## NdHO (P4/nmm, #129)
r2SCAN results
C$_v$(50 K): 9.9 J/(mol K)
C$_v$(100 K): 22.5 J/(mol K)
C$_v$(200 K): 39.0 J/(mol K)
C$_v$(298 K): 49.2 J/(mol K)
C$_v$(600 K): 64.8 J/(mol K)
C$_v$(1000 K): 70.8 J/(mol K)